## CrCl2 [P21/c]
r2SCAN+U results
energy above hull (E_hull): 0.0 meV per atom
crystallographic density D_x: 2.90 g/cm3
measured: CrCl2 (orthorhombic, Pnnm): density = 2.878 g/cm³